formula & space group & method & remark & result \\
\hline
LaBiGa$_2$O$_6$ & R32, #155 & RPBE & - & unit-cell volume (hexagonal axes) 377.3 Å³; number of atoms in the cell 30; volume per atom 12.58 Å³ \\
CoPd & Imma & MEAM (force field) & - & unit-cell volume (Z = 8) 208.1 Å³ \\
HfBeZn & Immm, #71 & r2SCAN+rVV10 & - & unit-cell volume (Z = 4) 176.4 Å³ \\
CaLaIrGa & Amm2, #38 & PET-MAD-S 1.6 (machine-learned potential) & - & unit-cell volume (Z = 2) 199.0 Å³ \\
Ta3Nb2Au & P4/mmm & PBEsol & - & unit-cell volume (6 atoms) 105.0 Å³ \\
TlZnAsO$_4$ & P2$_1$, #4 & HSE06 & - & unit-cell volume (Z = 4) 467.6 Å³ \\
UO2(O2) & I4/mmm & r2SCAN+rVV10 & - & unit-cell volume 135.6 Å³; number of formula units Z 2; volume per atom 13.56 Å³ \\
NaSrCrO$_3$ & Cmce, #64 & PBE+U & - & unit-cell volume (Z = 8) 756.5 Å³ \\
MgGe$_4$V$_2$O$_{12}$ & P1, #1 & r2SCAN+U & - & unit-cell volume (Z = 1) 228.4 Å³ \\
IrAu & Pm-3m & PET-OMAD-S (machine-learned potential) & - & unit-cell volume (2 atoms) 30.98 Å³; volume per atom 15.49 Å³ \\
spinel Li$_2$ZnTi$_3$O$_8$ & - & PBEsol & - & unit-cell volume (56 atoms) 586.3 Å³ \\
Cr$_3$MnO$_8$ & Cm, #8 & r2SCAN+rVV10 & - & unit-cell volume 258.2 Å³; number of formula units Z 2; volume per atom 10.76 Å³ \\
CaVMnP$_2$ & I$\bar{4}$m2, #119 & PBEsol & doubtful & unit-cell volume 156.6 Å³; number of atoms in the cell 10 \\
Li$_3$Ba$_2$NbN$_4$ & C2/c, #15 & PBEsol & - & unit-cell volume 597.8 Å³; number of formula units Z 4 \\
Ca$_2$Pt$_2$Cd & Immm, #71 & PET-MAD-S 1.6 (machine-learned potential) & - & unit-cell volume 223.5 Å³; number of formula units Z 2 \\
Ba$_2$SnBi$_3$ & Pnma, #62 & r2SCAN+rVV10 & - & unit-cell volume (Z = 4) 887.3 Å³ \\
B2 BaTe & - & r2SCAN+rVV10 & - & unit-cell volume 74.66 Å³; number of atoms in the cell 2; volume per atom 37.33 Å³ \\
AlB$_2$P$_3$O$_{12}$ & Cc, #9 & r2SCAN+rVV10 & - & unit-cell volume (72 atoms) 1021 Å³ \\
FeN & I4/mmm & HSE06 & - & unit-cell volume (4 atoms) 38.12 Å³ \\
LiCu$_2$BP$_2$O$_8$(OH)$_2$ & C2/c, #15 & r2SCAN & - & unit-cell volume 696.2 Å³; number of formula units Z 4 \\
Ca$_2$PbBr$_6$ & P$\bar{3}$1m, #162 & HSE06+D3 & - & unit-cell volume 312.8 Å³; number of atoms in the cell 9 \\
Mn$_3$AlB & P6$_3$/mmc, #194 & r2SCAN & - & unit-cell volume (Z = 2) 124.0 Å³ \\
Hf$_2$SiN$_4$ & Fd$\bar{3}$m, #227 & PBEsol & - & unit-cell volume 637.5 Å³; number of atoms in the cell 56 \\
MgRhF$_6$ & R$\bar{3}$, #148 & r2SCAN & - & unit-cell volume (hexagonal axes, Z = 3) 292.9 Å³ \\
CsRb$_4$AgO$_2$Te & P4/mmm, #123 & MACE-MPA-0 (machine-learned potential) & - & unit-cell volume 324.5 Å³; number of formula units Z 1; volume per atom 36.05 Å³ \\
TiWO5 & Pm & PBEsol & - & unit-cell volume (Z = 2) 166.3 Å³ \\
lithiotantite (LiTa$_3$O$_8$) & - & HSE06 & - & unit-cell volume 550.6 Å³; number of formula units Z 4 \\
In$_5$P$_3$As$_2$ & R3m, #160 & SevenNet-l3i5 (machine-learned potential) & - & unit-cell volume (hexagonal axes) 830.4 Å³; number of atoms in the cell 30 \\
CoPtNi & I4mm & r2SCAN & - & unit-cell volume 74.65 Å³; number of formula units Z 2 \\
rock-salt TiC & - & r2SCAN & - & unit-cell volume (Z = 4) 81.05 Å³; volume per atom 10.13 Å³ \\
Gd2Ni14Sn3 & R3m & PBE+U & - & unit-cell volume (hexagonal axes) 808.3 Å³; number of formula units Z 3 \\
V$_6$Ge$_2$P & P$\bar{6}$2m, #189 & PET-OMat-S (machine-learned potential) & - & unit-cell volume 122.0 Å³; number of atoms in the cell 9; volume per atom 13.56 Å³ \\